{"compound": "Gd4ZrIn6Al9", "space_group": "R-3m", "method": "PBE+U", "cell volume (hexagonal axes) [Å³]": 1297, "number of atoms in the cell": 60, "volume per atom [Å³]": 21.62}
{"compound": "ZrS3", "space_group": "P21/m", "method": "r²SCAN+D3(BJ)", "unit cell volume (Z = 2) [Å³]": 166.2, "volume per atom [Å³]": 20.77}
{"compound": "YNi2B2C", "space_group": "I4/mmm", "method": "PET-OMAD-S (machine-learned potential)", "unit cell volume [Å³]": 126.7, "number of formula units Z": 2}
{"compound": "Ni5SiP", "space_group": "P4/mmm", "method": "HSE06", "volume of the unit cell (7 atoms) [Å³]": 75.95}
{"compound": "(NO)(BrF4)", "space_group": "I4cm", "method": "r²SCAN+D4", "cell volume V (28 atoms) [Å³]": 408.0}
{"compound": "Hf2CoSn3", "space_group": "Cmmm", "method": "SevenNet-0 (machine-learned potential)", "volume of the conventional unit cell (Z = 2) [Å³]": 278.8, "volume per atom [Å³]": 23.23}
{"compound": "NaNbO3", "space_group": "P4mm", "method": "SevenNet-l3i5 (machine-learned potential)", "conventional cell volume (Z = 1) [Å³]": 65.60}
{"compound": "Sr2ZrNbO6", "space_group": "P4/mmm", "method": "PBEsol", "unit-cell volume [Å³]": 134.7, "number of formula units Z": 1}
{"compound": "K2SrNb2O7", "space_group": "I4/mmm", "method": "MS2", "remark": "doubtful: the pseudopotential, basis or grid may have caused an error", "volume of the unit cell [Å³]": 353.0, "number of atoms in the cell": 24}
{"compound": "Rb3K3Cd6AsP5", "space_group": "P31m", "method": "HSE06", "cell volume [Å³]": 534.5, "number of atoms in the cell": 18}
{"compound": "Sr8Sn3GeP8", "space_group": "P1", "method": "PBEsol", "conventional cell volume [Å³]": 531.7, "number of formula units Z": 1, "volume per atom [Å³]": 26.58}
{"compound": "Cs2Al2O3F2", "space_group": "C2/m", "method": "r2SCAN", "conventional cell volume [Å³]": 667.8, "number of atoms in the cell": 36}
{"compound": "ZrTiSe4", "space_group": "P-4m2", "method": "r2SCAN", "cell volume V [Å³]": 137.0, "number of atoms in the cell": 6}
{"compound": "TaZr2Ru4Ge2Si2", "space_group": "Immm", "method": "HISS", "volume of the conventional unit cell [Å³]": 337.4, "number of formula units Z": 2}
{"compound": "Cd5S3Te2", "space_group": "R3m", "method": "PBEsol", "unit cell volume (hexagonal axes) [Å³]": 846.7, "number of atoms in the cell": 30}
{"compound": "SrSc2TiO6", "space_group": "R32", "method": "LAK", "volume of the conventional unit cell (hexagonal axes, 30 atoms) [Å³]": 389.4}
{"compound": "monoclinic NbTe2", "space_group": "C2/m", "method": "optB88-vdW", "volume of the conventional unit cell [Å³]": 505.9, "number of atoms in the cell": 18}
{"compound": "Ti3Ir2AuGa2Al", "space_group": "Amm2", "method": "HISS", "unit cell volume (Z = 2) [Å³]": 272.9}
{"compound": "Li2Fe3TeO8", "space_group": "P63mc", "method": "r2SCAN", "remark": "doubtful: the cell isn't fully relaxed", "cell volume V (28 atoms) [Å³]": 294.1}
{"compound": "InGaAl2N4", "space_group": "Pmm2", "method": "MS1", "unit cell volume [Å³]": 94.96, "number of formula units Z": 1}
{"compound": "InGaSTe2", "space_group": "Cc", "method": "PET-OMat-S (machine-learned potential)", "volume of the unit cell [Å³]": 659.5, "number of atoms in the cell": 20, "volume per atom [Å³]": 32.98}
{"compound": "HfO2", "space_group": "Pca21", "method": "MACE-MPA-0+D3(BJ) (machine-learned potential)", "conventional cell volume (12 atoms) [Å³]": 132.8}
{"compound": "SrGaTaO5", "space_group": "C2/c", "method": "PBEsol", "unit cell volume (Z = 4) [Å³]": 434.6}
{"compound": "LaNi3PtAl6", "space_group": "Amm2", "method": "PBEsol", "unit cell volume [Å³]": 337.7, "number of formula units Z": 2}